DFT results

According to rev-vdW-DF2+U, CeAl4 (space group I4/mmm) has a magnetic moment of 0.70 μB/formula unit.
According to r2SCAN meta-GGA, NaGdPd6O8 (space group Pm-3) (remark: the magnetic order is undecided) has a magnetic moment of 6.98 μB/formula unit.
At the r2SCAN meta-GGA level, Mg2Mn3Ni8Sn3 (space group Pm-3m) shows a magnetic moment per formula unit of 13.50 μB.
According to mBEEF, MnPtRhPd6 (space group Cm) (remark: not the ground state) has a magnetic moment of 6.44 μB per formula unit.
At the r2SCAN meta-GGA level, SnMoO4 (space group Pnna) shows a total magnetic moment per formula unit of 0.00 μB.
According to r2SCAN meta-GGA, ScAlO3 (space group P63cm) has a magnetic moment of 0.00 μB per formula unit.
At the r2SCAN meta-GGA level, Cu2CdO4 (space group I41/a) shows a net magnetic moment of 0.00 μB per formula unit.
At the r2SCAN+rVV10 level, Cd4Te2SeS (space group I-42m) shows a net magnetic moment of 0.00 μB per formula unit.
At the r2SCAN meta-GGA level, garnet-type Dy3Sc2Ga3O12 (remark: 4f moments left out) shows a net magnetic moment of 0.00 μB/formula unit.
At the HSE06 hybrid DFT level, CuMg2InSe4 (space group Pmn21) shows a total magnetic moment of 0.00 μB per formula unit.
At the DFT (PBEsol) level, NbVAu10 (space group C2/m) (remark: not the ground state) shows a total spin moment of 1.78 μB per formula unit.
At the HSE06 hybrid DFT level, PdPtNi2 (space group P4/mmm) shows a net magnetic moment of 3.01 μB per formula unit.